{"formula": "PtSeS", "sg": "P3m1", "xc": "r²SCAN", "unit cell volume (3 atoms) [Å³]": 64.71}
{"formula": "Mg3Sc2O6", "sg": "R3m", "xc": "PBEsol", "unit cell volume (hexagonal axes) [Å³]": 398.9, "number of atoms in the cell": 33}
{"formula": "Na₆CS", "sg": "Pmmm", "xc": "PET-OMAD-S (machine-learned potential)", "unit cell volume [Å³]": 211.0, "number of formula units Z": 1}
{"formula": "rhombohedral BaTiO3", "sg": "R3m", "xc": "r²SCAN+rVV10", "unit cell volume (hexagonal axes, 15 atoms) [Å³]": 192.6, "volume per atom [Å³]": 12.84}
{"formula": "Li₂TiMoO₆", "sg": "R3", "xc": "PBE", "unit cell volume (hexagonal axes, 30 atoms) [Å³]": 310.9, "volume per atom [Å³]": 10.36}
{"formula": "B1 MgSe", "xc": "r²SCAN+D3(BJ)", "unit cell volume (8 atoms) [Å³]": 159.8}
{"formula": "TaNb₂Se₅", "sg": "P1", "xc": "r²SCAN+rVV10", "unit cell volume (Z = 4) [Å³]": 657.3}
{"formula": "2H-TaSe₂", "xc": "r²SCAN", "unit cell volume [Å³]": 140.5, "number of atoms in the cell": 6}
{"formula": "Mg₂SnSiP₄", "sg": "I4̄", "xc": "rVV10", "unit cell volume [Å³]": 375.2, "number of atoms in the cell": 16}
{"formula": "ScPdSn", "sg": "P6̄2c", "xc": "r²SCAN", "unit cell volume (18 atoms) [Å³]": 349.9}
{"formula": "ThSe₂", "sg": "Pnma", "xc": "r²SCAN+rVV10", "unit cell volume (Z = 4) [Å³]": 305.3}
{"formula": "InGa₃As₄", "sg": "Amm2", "xc": "PET-OMat-S (machine-learned potential)", "unit cell volume [Å³]": 404.7, "number of atoms in the cell": 16}